Bi2Pd (space group Fm-3m)
functional: DFT (PBEsol)
volume of the unit cell: 307.3 Å³
number of formula units Z: 4
volume per atom: 25.61 Å³

trigonal InGa2TeSe2 (space group P3m1)
functional: rev-vdW-DF2
volume of the unit cell (12 atoms): 341.0 Å³

tetragonal Zn2TeSe (space group P-4m2)
functional: r²SCAN+rVV10
volume of the unit cell (4 atoms): 100.8 Å³

tetragonal Rb3AuCl2 (space group I4/mmm)
functional: AM05
volume of the unit cell: 468.4 Å³
number of atoms in the cell: 12

tetragonal Ca2Mn2Si2C (space group I4/mmm)
functional: r²SCAN+rVV10
volume of the unit cell (Z = 2): 243.0 Å³

Ba2TiO4 (space group P21/c)
functional: r²SCAN+U
volume of the unit cell: 499.0 Å³
number of formula units Z: 4

La3IrPd2Sn3 (space group P-62m)
functional: PET-OMat-S (machine-learned potential)
volume of the unit cell (Z = 1): 215.9 Å³

CsLaZnTe3 (space group Cmcm)
functional: r²SCAN+rVV10
volume of the unit cell: 916.8 Å³
number of formula units Z: 4

CuHgAlBr6 (space group P1)
functional: r²SCAN+D4
volume of the unit cell (9 atoms): 272.2 Å³

tetragonal TiWRu3Co3 (space group P-4m2)
functional: DFT (PBEsol)
volume of the unit cell: 100.1 Å³
number of formula units Z: 1

rhombohedral Ag3V2F14 (space group R-3m)
functional: r²SCAN+U
volume of the unit cell (hexagonal axes, 57 atoms): 783.8 Å³

tetragonal BaNi2Ga2 (space group I4/mmm)
functional: r2SCAN meta-GGA
volume of the unit cell (Z = 2): 194.6 Å³

monoclinic MoTiSiGe3 (space group C2)
functional: r2SCAN meta-GGA
volume of the unit cell (Z = 2): 180.4 Å³

orthorhombic Lu2SiO4(CN2) (space group Pnma)
functional: r2SCAN meta-GGA
volume of the unit cell: 557.6 Å³
number of formula units Z: 4

orthorhombic Y3Co3Si7 (space group Amm2)
functional: r2SCAN meta-GGA
volume of the unit cell (Z = 2): 411.6 Å³

hexagonal Sc3Ni2In4 (space group P-6)
functional: r2SCAN meta-GGA
volume of the unit cell (9 atoms): 172.7 Å³

tetragonal TlInSe2
functional: BLYP
volume of the unit cell: 533.6 Å³
number of formula units Z: 4

rhombohedral BaHgF4 (space group R-3m)
functional: PET-OMat-S (machine-learned potential)
volume of the unit cell (hexagonal axes, 18 atoms): 320.3 Å³

monoclinic Sb2Se3 (space group P2_1/c)
functional: r²SCAN+D4
volume of the unit cell (20 atoms): 583.8 Å³
volume per atom: 29.19 Å³

tetragonal Ru4Rh (space group I4/mmm)
functional: DFT (PBE)
volume of the unit cell (Z = 2): 138.6 Å³

rhombohedral Ga3Al3B2P8 (space group R3m)
functional: GFN1-xTB (tight binding)
volume of the unit cell (hexagonal axes): 931.8 Å³
number of atoms in the cell: 48

hexagonal YNiAs (space group P6_3/mmc)
functional: MACE-MPA-0 (machine-learned potential)
volume of the unit cell: 110.3 Å³
number of formula units Z: 2

MnSbF8 (space group C2/m)
functional: r²SCAN+U+rVV10
volume of the unit cell: 253.6 Å³
number of formula units Z: 2

SrNiO3 (space group Pm-3m)
functional: r²SCAN+U
volume of the unit cell (5 atoms): 56.25 Å³

cubic Fe3Ag (space group Pm-3m)
functional: EAM (force field)
volume of the unit cell (Z = 1): 55.03 Å³

tetragonal Zr4MoGe3 (space group I4/mcm)
functional: HSE06 hybrid DFT
volume of the unit cell (Z = 4): 585.4 Å³

tetragonal CdGa2GeN4 (space group I-42m)
functional: MACE-MPA-0+D3(BJ) (machine-learned potential)
volume of the unit cell (16 atoms): 199.1 Å³

rhombohedral RbO3Br (space group R3m)
functional: SevenNet-l3i5 (machine-learned potential)
volume of the unit cell (hexagonal axes, Z = 3): 297.5 Å³
volume per atom: 19.84 Å³

tetragonal TlCu4Se3 (space group P4/mmm)
functional: r2SCAN meta-GGA
volume of the unit cell: 155.3 Å³
number of atoms in the cell: 8

tetragonal LaPt2B2C (space group I4/mmm)
functional: DFT (PBE)
volume of the unit cell: 163.5 Å³
number of atoms in the cell: 12

La2Fe2CoPtB4 (space group C222)
functional: r²SCAN+rVV10
volume of the unit cell: 279.1 Å³
number of atoms in the cell: 20

monoclinic C12Cl8AuN5O3 (space group C2)
functional: rVV10
volume of the unit cell (58 atoms): 1030 Å³